| Formula | Symmetry | Functional | Plasma frequency [eV] | Rms Fermi velocity [×10⁵ m/s] | Resistivity times mean free path [×10⁻¹⁶ Ω m²] | Lowest plasma frequency [eV] | Highest plasma frequency [eV] | Resistivity times mean free path along best axis [×10⁻¹⁶ Ω m²] |
|---|---|---|---|---|---|---|---|---|
| TaNiB | Cmcm | r2SCAN meta-GGA | 3.59 | 4.05 | 16.7 | 2.09 | 4.32 | 11.2 |